DFT results

| Crystal | Space group | System | Functional | Result |
|---|---|---|---|---|
| triclinic InPO4·H2O | #2 | - | r²SCAN with spin–orbit coupling | spin-orbit-induced spin splitting in the valence band 0.00 meV; valence-band spin-splitting constant 0.00 eV Å; conduction-band spin splitting 0.00 meV; spin-splitting strength α in the conduction band 0.00 eV Å |
| Sr2AlSbO6 | Fm-3m | - | DFT (r2SCAN) | mass per unit volume 5.94 g/cm^3; signed distance to the hull of all other phases (positive above) -28 meV atom⁻¹; atomisation energy per atom 5.46 eV per atom |
| trigonal VAlInCl6 | #163 | - | r²SCAN+U+rVV10 | mean atomic volume 26 Å^3/atom |
| orthorhombic Sn2BaO3 | #74 | - | HSE06 with spin–orbit coupling | S_a (undoped, 600 K) -522 μV K⁻¹; S_a (undoped, 900 K) -375 μV K⁻¹; undoped b-axis Seebeck coefficient at 600 K 1169 μV K⁻¹; undoped b-axis Seebeck coefficient at 900 K 847 μV K⁻¹; intrinsic c-axis thermopower at 600 K -792 μV K⁻¹; intrinsic c-axis thermopower at 900 K -608 μV K⁻¹ |
| C22H32N12O10Zn | P-1 | - | r²SCAN+rVV10 | m* of holes at 4° from the c-axis 6.9 m_0; hole mass 9° off the (010) normal 8.8 m_0; hole eff. mass (13° from bc-plane normal) 24 m_0 |
| SnHfO3 | R3m | -3% biaxial strain in the (0001) plane | DD-r²SCANH | calculated min. direct gap 4.344 eV |
| cubic Zn2Pd6B | #225 | - | DFT (r2SCAN) | bulk elastic modulus 169 GPa |
| ThCr2Si2-type Co2ScSi2 | - | (103) surface, outermost layer Co, subsurface Si | DFT (r2SCAN) | E_vac − E_F 4.5 eV |
| orthorhombic TiLa2SrN4 | #63 | - | DFT (r2SCAN) | density-of-states mass of conduction electrons 0.61 m_0; conduction band effective density of states N_c at room temperature 1.2e+19 cm^-3; splitting between the lowest and second-lowest conduction bands 0.28 eV; effective hole mass 2.2 m_0; density of states effective mass of holes 3.9 m_0; VB effective density of states at room temperature 1.9e+20 cm^-3 |
| anti-Ruddlesden-Popper Ca4Sb2O | I4/mmm | Ca vacancy, site 4c at 0 0.5 0, in the growth that favours it most | r²SCAN+rVV10 with HSE06 band edges | E_form at the VBM (q = 0) 1.98 eV; E_form at the VBM (q = -1) 1.99 eV; E_form at the VBM (q = -2) 2.05 eV |
| cubic Ru3HfB | #221 | - | DFT (r2SCAN) | lowest optical phonon frequency at Γ (imaginary shown as negative) 130.2 cm⁻¹ |
| triclinic WMg2Se5 | #1 | - | r²SCAN+rVV10 | mean atomic volume 23 Å^3/atom |